First-principles data

HSE06 predicts that Al5 P4 Sb1 [R3m] has a volume of the conventional unit cell (hexagonal axes) of 661.6 Å³ and a number of formula units Z of 3. PBE gives F6 Na1 Rb1 Si1 [F-43m] a volume of the conventional unit cell of 563.0 Å³ and a number of atoms in the cell of 36. MACE-MPA-0 (machine-learned potential) predicts that Cu2 K1 Li1 Se2 [C2/m] has a volume of the conventional unit cell of 241.8 Å³ and a number of formula units Z of 2. PBE predicts that Pd5 Sn3 [C2/c] has a volume of the conventional unit cell of 581.8 Å³ and a number of atoms in the cell of 32. r2SCAN+rVV10 predicts that Mn2 Nb1 Se6 [C2/m] has a volume of the conventional unit cell of 392.8 Å³ and a number of formula units Z of 2. PBE predicts that KBiHf2O6 [Amm2] has a volume of the conventional unit cell (20 atoms) of 288.0 Å³. r2SCAN predicts that Bi2 Ru1 Zr6 [P-62m] has a volume of the conventional unit cell (Z = 1) of 203.2 Å³. r2SCAN predicts that Ca3 Se5 Si1 [Pmn2$_1$] has a volume of the conventional unit cell (72 atoms) of 2012 Å³. r2SCAN+U predicts that Cr9 O32 P8 [P-1] has a volume of the conventional unit cell (49 atoms) of 594.9 Å³. r2SCAN predicts that C9 Rb2 S4 Ti2 [P-3m1] has a volume of the conventional unit cell of 633.4 Å³ and a number of atoms in the cell of 34. r2SCAN gives Ca10AgO2(PO4)6 [P-3] a volume of the conventional unit cell (43 atoms) of 530.6 Å³ and a volume per atom of 12.34 Å³. r2SCAN gives Pd3Ag [C2/m] a volume of the conventional unit cell of 123.5 Å³ and a number of atoms in the cell of 8. r2SCAN gives Ti2ZnO [Cmcm] a volume of the conventional unit cell (Z = 4) of 200.2 Å³. r2SCAN gives HfV2B6 [P6/mmm] a volume of the conventional unit cell of 76.77 Å³ and a number of atoms in the cell of 9. SevenNet-l3i5 (machine-learned potential) gives Mo1 N3 Nb2 [P-6m2] a volume of the conventional unit cell (12 atoms) of 128.0 Å³. rVV10 gives I2 Lu2 Pb1 [R-3m] a volume of the conventional unit cell (hexagonal axes, 15 atoms) of 517.7 Å³ and a volume per atom of 34.51 Å³.